Computed values

At the r2SCAN with HSE06 band edges level, F at the O position (F_O) in ordered Hf0.5Zr0.5O2 (Cmmm) (4g site at (0.3, 0, 0)) (remark: further charges may be stable) shows a zero-phonon transition energy for hole capture by the q = 0 defect of 4.66 eV, a lattice relaxation energy for hole capture by the 0 charge state of 0.91 eV, an average phonon energy ⟨ħω⟩ for hole trapping at a defect of charge 0 of 78 meV, a lower-bound Huang-Rhys factor for capture of a hole by the defect with charge 0 of 11.6, a classical barrier for nonradiative hole capture in charge state 0 of 3.88 eV and an Eem (radiative h⁺ capture, initial charge 0) of 3.76 eV.
At the r2SCAN+rVV10 with HSE06 band edges level, a vacancy on the C sublattice (V_C) in C3H4BN2Cl3 (P-1) (site multiplicity 2, Wyckoff letter i, coordinates 0.3, 0.74, 0.8) shows a zero-phonon transition energy for hole capture by the q = -1 defect of 3.51 eV, a lattice relaxation energy for hole capture by the -1 charge state of 0.69 eV, an Eem (radiative h⁺ capture, initial charge -1) of 2.81 eV and a free-to-bound emission linewidth at 300 K (hole capture in charge state -1) of 0.73 eV.